First-principles data

N12 gives HgZn3SeTe3 in R3m, No. 160 a volume of 28.5 Å3/atom. r²SCAN with HSE06 band edges gives a nitrogen substitutional on sulfur in ScInS2 in R-3m, No. 166 a (0/1−) level relative to the valence band maximum of 0.00 eV and a (0/1−) level's depth below the conduction band minimum of 0.83 eV. r²SCAN+rVV10 predicts that BaSrCa2Se4 in P2/m (at 300 K) has a cubic anharmonic force as a percentage of the harmonic force at classical thermal displacements of 18, a percent 4-phonon contribution to τ⁻¹ of heat-carrying phonons of 9 and a percentage contribution of tunneling to thermal conductivity of 2. LDA gives Cr4Co2IrPt in Pmmn, No. 59 an enthalpy of formation of -0.12 eV atom⁻¹. r²SCAN+U predicts that the (10-12) surface plane of CoTiWO6 in P-31c, No. 163 (outermost layer 2 O, subsurface 2 O and TiW) has an O surface-atom displacement along the outward normal, referenced to the slab center of 0.01 angstrom. r²SCAN+U gives Mn3Cr(PO4)6 in R3 an energy above hull (E_hull) of 69 meV/atom and a mass density of 3.24 g/cm³. PBEsol predicts that MgCrIn4Se8 in R3m, No. 160 has a DOS near E_F (about ±0.4 eV) of 0.221 states/eV per atom, a spin polarization near the Fermi level of 9.91 % and a largest local magnetic moment (spin contribution) of 3.154 Bohr magnetons. r2SCAN predicts that CaCu2Al3 in P6/mmm, No. 191 has a DOS at the Fermi level of 0.25 per eV per atom. r2SCAN gives NbFe2Ir in P4/mmm a real part of the dielectric function at 633 nm of 0.34 and an imaginary permittivity ε″ at 633 nm of 33. r2SCAN gives HfFeRuGa in I-4m2, No. 119 a n(Hf 5d) per atom summed over filled states of 3.1, a band center ε_5d − E_F of occupied Hf states of -2.78 eV, a n(Fe 3d) per atom summed over filled states of 6.8, a band center ε_3d − E_F of occupied Fe states of -2.17 eV, a n(Ru 4d) per atom summed over filled states of 7.4 and a band center ε_4d − E_F of occupied Ru states of -2.51 eV. r2SCAN predicts that Pb2(PO4)I in P21/c has a C46 of -2.5 GPa. r2SCAN predicts that Y2NiPtGa4 in Amm2, No. 38 has a n(Ga 4s) per atom summed over filled states of 1.1, a band center ε_4s − E_F of occupied Ga states of -6.72 eV, a n(Ga 4p) per atom summed over filled states of 2.3 and a band center ε_4p − E_F of occupied Ga states of -3.02 eV. r2SCAN predicts that AgTe2O6 in P-31m has a R at λ = 450 nm of 16 %, a R at λ = 550 nm of 10 %, a R at λ = 633 nm of 12 % and a R at λ = 650 nm of 12 %. r2SCAN gives TiPd6In5 in Cmmm a n(Ti 3d) per atom summed over filled states of 2.7, a band center ε_3d − E_F of occupied Ti states of -2.24 eV, a n(Pd 4d) per atom summed over filled states of 9.3, a band center ε_4d − E_F of occupied Pd states of -3.45 eV, a n(In 5s) per atom summed over filled states of 1.0 and a band center ε_5s − E_F of occupied In states of -6.71 eV. r2SCAN gives CoCrS3 in P21/m, No. 11 (at T = 600 K) a lattice thermal conductivity of 5.6 W m-1 K-1, a phonon thermal conductivity of the isotopically pure crystal of 5.6 W m-1 K-1, a lattice thermal conductivity κ_L for 100 nm grains of 4.1 W m-1 K-1, a thermal diffusivity due to phonons of 2.3 mm²/s, a volumetric heat capacity at constant volume of 2.45 MJ/(m³ K) and a heat-capacity-weighted relative anharmonic linewidth (% of phonon frequency) of 1.7. MACE-MPA-0 (machine-learned potential) gives HfPdAgAl in F-43m a bulk modulus B of 139 GPa. PBEsol gives BaSrNi2Sn2 in Cm (-0.75% biaxial strain in the (001) plane) a volume of 24.8 Å3/atom. SevenNet-l3i5 (machine-learned potential) predicts that Ca2Pd3Ga in R-3m, No. 166 has a G_Hill of 25.35 GPa, a VRH Young's modulus of 69.09 GPa, an elastic tensor component C11 of 126.0 GPa, an elastic tensor component C12 of 57.82 GPa, an elastic tensor component C13 of 62.11 GPa and an elastic tensor component C33 of 140.7 GPa. HSE06 predicts that a gallium self-interstitial in alpha-GaN (remark: further charges may be stable) has a (3+/2+) level relative to the valence band maximum of 2.02 eV, a (3+/2+) level's depth below the conduction band minimum of 1.17 eV, a (2+/1+) level relative to the valence band maximum of 2.42 eV, a (2+/1+) level's depth below the conduction band minimum of 0.78 eV and a (1+/0) level's depth below the conduction band minimum of 0.03 eV. r2SCAN gives Y4AlS3 in Cmmm, No. 65 an enthalpy of formation of -1.75 eV atom⁻¹. r2SCAN gives La2NiGa in P21/m, No. 11 a volume of 25.0 Å3/atom. r²SCAN+rVV10 predicts that TiTa2S6 in C2/m, No. 12 has a volume of 19.9 Å3/atom. EV93 gives Cs3K3Br2ClI3 in Cm, No. 8 a CBM effective mass of 0.41 m_0. r²SCAN+rVV10 gives TlCaLaBr6 in P-31c an energy above hull (E_hull) of 67 meV/atom, a cohesive energy per atom of 3.91 eV atom⁻¹, a mass density of 4.27 g/cm³ and a spin-orbit-corrected formation energy per atom of -1.925 eV atom⁻¹.